Computed values

Task: estimate the r2SCAN+U result for Cl4F2K2Mo [P-1, no. 2].
Answer: conventional cell volume 208.7 Å³ and number of atoms in the cell 9

Task: estimate the LDA result for As3In4Sb [P3m1, no. 156].
Answer: conventional cell volume 232.9 Å³, number of formula units Z 1 and volume per atom 29.11 Å³

Task: estimate the r2SCAN+rVV10 result for BiNaSe2 [R-3m, no. 166].
Answer: conventional cell volume (hexagonal axes) 316.7 Å³, number of atoms in the cell 12 and volume per atom 26.39 Å³

Q: What does r2SCAN+rVV10 give for BiLaO6Sb [P2/c, no. 13]?
A: The conventional cell volume (36 atoms) is 542.9 Å³.

Q: What does GGA-PBEsol give for FeCdIn8 [C222]?
A: The conventional cell volume (20 atoms) is 482.2 Å³.

Task: estimate the rigid-ion Morse (force field) result for titanium orthosilicate [P2, no. 3].
Answer: conventional cell volume 279.8 Å³, number of atoms in the cell 18 and volume per atom 15.55 Å³

Task: estimate the GGA-PBEsol result for Al2Co3Ir3 [P-6m2, no. 187].
Answer: conventional cell volume (8 atoms) 101.3 Å³ and volume per atom 12.66 Å³

Q: What does GGA-PBEsol give for BaCaO3Pt [C2/m, no. 12]?
A: The conventional cell volume (Z = 4) is 361.9 Å³ and the volume per atom is 15.08 Å³.

Q: What does GGA-PBEsol give for NbPd6Sb [P4/mmm, no. 123]?
A: The conventional cell volume (Z = 1) is 123.6 Å³.

Q: What does r2SCAN+rVV10 give for RbHg2RuBr8 [P-1]?
A: The conventional cell volume (12 atoms) is 364.6 Å³.

Task: estimate the r²SCAN result for B2Fe5 [Cmmm, no. 65].
Answer: conventional cell volume 136.1 Å³, number of formula units Z 2 and volume per atom 9.722 Å³

Q: What does r²SCAN give for AlNaO6PbSn [R3, no. 146]?
A: The conventional cell volume (hexagonal axes) is 352.5 Å³ and the number of atoms in the cell is 30.

Task: estimate the MACE-MPA-0 (machine-learned potential) result for B2N7Sc5 [C2/m, no. 12].
Answer: conventional cell volume (Z = 2) 313.6 Å³

Task: estimate the PET-OMAD-S+D3(BJ) (machine-learned potential) result for TiSi2C3 [P3m1].
Answer: conventional cell volume (6 atoms) 65.85 Å³ and volume per atom 10.97 Å³

Q: What does r²SCAN give for LuRh4Yb [F-43m, no. 216]?
A: The conventional cell volume (Z = 4) is 411.1 Å³.

Task: estimate the GGA-PBE result for Sn2GeSi [R3m].
Answer: conventional cell volume (hexagonal axes) 347.8 Å³, number of atoms in the cell 12 and volume per atom 28.98 Å³